Computed values

cubic Si4Ge3C [No. 215] by DFT (PBEsol) -> unit cell volume 143.4 Å³, number of formula units Z 1, volume per atom 17.92 Å³
orthorhombic CdZnSn2N4 [No. 31] by r²SCAN+rVV10 -> conventional cell volume 229.4 Å³, number of formula units Z 2, volume per atom 14.34 Å³
trigonal BaInSnH [No. 156] by r2SCAN meta-GGA -> volume of the conventional unit cell 107.5 Å³, number of atoms in the cell 4, volume per atom 26.88 Å³
Cs3W2Br9 [R3m] by r2SCAN meta-GGA -> unit cell volume (hexagonal axes) 1438 Å³, number of formula units Z 3, volume per atom 34.24 Å³
tetragonal V2O5 (vanadium pentoxide) [No. 91] by r²SCAN+U -> unit-cell volume (Z = 4) 489.4 Å³
hexagonal Zr3Ti2Ir3 [No. 193] by r2SCAN meta-GGA -> volume of the conventional unit cell (16 atoms) 285.4 Å³
rhombohedral SbB4As5 [No. 160] by SevenNet-l3i5 (machine-learned potential) -> unit-cell volume (hexagonal axes) 484.1 Å³, number of formula units Z 3
CaSiO3 [Pnma] by MACE-MPA-0 (machine-learned potential) -> cell volume (Z = 4) 187.5 Å³
trigonal HfAuAl [No. 156] by r2SCAN meta-GGA -> volume of the conventional unit cell 349.0 Å³, number of formula units Z 6
monoclinic CeU2O6 [No. 15] by r²SCAN+U -> unit cell volume 488.9 Å³, number of atoms in the cell 36
tetragonal PbSn3O4 [No. 99] by PET-OMAD-S+D3(BJ) (machine-learned potential) -> conventional cell volume (8 atoms) 132.9 Å³
orthorhombic YSc3AlInP6 [No. 25] by SevenNet-l3i5 (machine-learned potential) -> unit cell volume 234.2 Å³, number of formula units Z 1
cubic Ba2SrMg [No. 216] by LAK -> unit cell volume 772.1 Å³, number of formula units Z 4
W2IrRh3Al2 [Cmmm] by PET-OMAD-S (machine-learned potential) -> volume of the conventional unit cell (Z = 4) 443.3 Å³
cubic RhNiCuSn [No. 216] by r2SCAN meta-GGA -> unit-cell volume (Z = 4) 222.1 Å³
argutite (germanium dioxide) by vdW-DF2 -> conventional cell volume 61.92 Å³, number of atoms in the cell 6, volume per atom 10.32 Å³
C17H16Br2N2O2Zn [P-1] by r²SCAN+rVV10 -> cell volume V (Z = 2) 808.0 Å³
hexagonal Hf3Co2Cu3 [No. 189] by SevenNet-0 (machine-learned potential) (remark: doubtful: it relaxed to a cell whose proportions differ from the given one's by over 8%) -> cell volume V (8 atoms) 123.8 Å³
orthorhombic In2BiPO8 [No. 71] by DFT (PBEsol) -> volume of the conventional unit cell 280.3 Å³, number of formula units Z 2, volume per atom 11.68 Å³
rhombohedral Ti2Te2P [No. 166] by rev-vdW-DF2 -> unit cell volume (hexagonal axes, 15 atoms) 327.2 Å³
monoclinic In5GaN2As4 [No. 8] by DFT (PBEsol) -> cell volume V 540.1 Å³, number of formula units Z 2, volume per atom 22.51 Å³
hexagonal La2ScAlO6 [No. 187] by DFT (PBEsol) -> conventional cell volume (10 atoms) 173.6 Å³
tetragonal TiO2 (titanium dioxide) [No. 87] by DFT (PBEsol) -> cell volume V (Z = 8) 283.1 Å³
rhombohedral Lu5YN4 [No. 166] by r2SCAN meta-GGA -> cell volume V (hexagonal axes, Z = 3) 502.2 Å³